{"formula": "ZrPt2Se6", "sg": "C2/m, no. 12", "xc": "TM", "mean electron effective mass [m_e]": 0.60}
{"formula": "PdAuAl2", "sg": "P4/mmm, no. 123", "xc": "DFT (PBEsol)", "density of states within about 0.4 eV of the Fermi level [states/eV per atom]": 0.242, "energy relative to the P-3m1 structure [meV/atom]": -107.2}
{"formula": "Lu2Ru2O7", "sg": "Fd-3m", "case": "Ru 3d core level, reference: ruthenium, in space group 194", "xc": "DFT (r2SCAN)", "initial state part of the shift [eV]": 0.95}
{"formula": "FeNiSe4", "sg": "P2_1/c, no. 14", "xc": "DFT (PBEsol)", "net magnetic moment [μB/atom]": 0.01}
{"formula": "Sr2Ta2O7", "sg": "C2/m, no. 12", "xc": "DFT (r2SCAN)", "bulk modulus [GPa]": 89}
{"formula": "Ca6Pt5Ag", "sg": "Cmmm, no. 65", "xc": "DFT (r2SCAN)", "states at the Fermi level per eV per atom of its element (Ca 3d)": 0.10, "states at the Fermi level per eV per atom of its element (Pt 5d)": 0.082, "states at the Fermi level per eV per atom of its element (Ag 4d)": 0.013}
{"formula": "CrPt3", "sg": "Pm-3m, no. 221", "case": "on the lattice of CrAu3", "xc": "DFT (r2SCAN)", "mean distance to the nearest neighbour [Å]": 2.891, "mean distance from the Pt site to its 12 nearest neighbours [Å]": 2.891}
{"formula": "BeP2N4", "sg": "R-3", "xc": "DFT (r2SCAN)", "hole mass (in the ab plane) [m_e]": 0.93, "hole mass (along c) [m_e]": 1.9}
{"formula": "BaMgF4", "sg": "Cmc2_1, no. 36", "case": "Fe_{Mg} center, in the growth that favours it most", "xc": "r2SCAN with HSE06 band edges", "formation energy with Fermi level at valence band top (charge +3) [eV]": -6.32, "formation energy with Fermi level at valence band top (charge +2) [eV]": -5.84, "formation energy with Fermi level at valence band top (charge +1) [eV]": -4.68, "formation energy with Fermi level at valence band top (charge -1) [eV]": 8.39, "formation energy with Fermi level at valence band top (charge -2) [eV]": 17.30}
{"formula": "HgSe", "sg": "P-3m1, no. 164", "xc": "r2SCAN+D4", "density [g/cm³]": 8.03, "energy above competing phases [meV/atom]": 115, "states at Fermi level [per eV per atom]": 0.02, "lab value": "HgSe (zincblende, F-43m): density 8.24 g/cm³ (calculated from unit cell)"}
{"formula": "GdAgSi", "sg": "P-62m", "xc": "DFT (r2SCAN)", "shear modulus [GPa]": 54.8, "Young's modulus [GPa]": 137, "Poisson ratio": 0.25, "density [g/cm³]": 7.95, "hydrostatic bulk modulus [GPa]": 90.3, "universal anisotropy index": 0.19}
{"formula": "EuCuSeF", "sg": "P4/nmm, no. 129", "xc": "DFT (r2SCAN)", "isochoric specific heat at 298 K [J/(g K)]": 0.302}